We ran r2SCAN on B2 CuZr (remark: doubtful) and found that its total magnetic moment is 0.81 μB/formula unit.
We ran r2SCAN on YMgPb (P4/nmm) and found that its total magnetic moment is 0.83 μB/formula unit.
We ran r2SCAN on CrNbO$_4$ (Pbcn) and found that its total magnetic moment is 0.00 μB/formula unit.
We ran PBEsol on D019 Mn$_3$Sn (remark: other calculations of this phase find no net moment) and found that its total magnetic moment is 4.99 μB/formula unit.
When LiNiAlBr$_6$ (C2) is calculated with r2SCAN (remark: the magnetic order is undecided), the total magnetic moment is 2.00 μB/formula unit.
We ran vdW-DF-C09 on Ta$_2$TiVSe$_8$ (C2/m) (remark: another spin order may be lower) and found that its total magnetic moment is 2.03 μB/formula unit.
We ran PBEsol on La$_6$As$_5$Te (C2/m) and found that its total magnetic moment is 0.00 μB/formula unit.
We ran r²SCAN0 on LiAlCl$_4$ (P2$_1$/c) and found that its total magnetic moment is 0.00 μB/formula unit.
When EuB$_2$O$_3$F$_2$ (P321) is calculated with r2SCAN (remark: the magnetic order is undecided), the total magnetic moment is 7.00 μB/formula unit.
When perovskite TlCoF$_3$ is calculated with r²SCAN+U, the total magnetic moment is 0.00 μB/formula unit.
We ran r2SCAN on ErPdBi (F-43m) (remark: other calculations of this phase find no net moment) and found that its total magnetic moment is 2.90 μB/formula unit.
We ran r2SCAN on Na2B2Se7 (C2/c) and found that its total magnetic moment is 0.00 μB/formula unit.
We ran r²SCAN+rVV10 on Pr$_3$SbTe$_2$ (C2/m) (remark: 4f moments left out) and found that its total magnetic moment is 0.00 μB/formula unit.
When FeCuBe$_2$ (P4/mmm) is calculated with r2SCAN, the total magnetic moment is 0.00 μB/formula unit.
We ran r2SCAN on Co4MnNi3B4 (Amm2) (remark: another spin order may be lower) and found that its total magnetic moment is 8.58 μB/formula unit.
When ScRh$_4$In$_3$ (I4/mmm) is calculated with r²SCAN+rVV10, the total magnetic moment is 0.00 μB/formula unit.
When HfV$_2$S$_3$Se$_3$ (P3m1) is calculated with rev-vdW-DF2 (remark: another spin order may be lower), the total magnetic moment is 2.10 μB/formula unit.
We ran PBEsol on SrCa3 (Pm-3m) and found that its total magnetic moment is 0.00 μB/formula unit.
When Pt$_2$RuNiSi$_4$ (Pm) is calculated with r2SCAN, the total magnetic moment is 0.36 μB/formula unit.
When orthorhombic LaYO$_3$ (Pnma) is calculated with r²SCAN+rVV10, the total magnetic moment is 0.00 μB/formula unit.
When Sr$_2$AuIn$_3$ (Cm) is calculated with r²SCAN+rVV10, the total magnetic moment is 0.00 μB/formula unit.
When AcSnGe (Cmcm) is calculated with r2SCAN, the total magnetic moment is 0.00 μB/formula unit.
We ran PBEsol on CsErS$_2$ (R$\bar{3}$m) (remark: other calculations of this phase find no net moment) and found that its total magnetic moment is 3.00 μB/formula unit.
When HgInGaSe$_4$ (I$\bar{4}$) is calculated with HSE06+D3, the total magnetic moment is 0.00 μB/formula unit.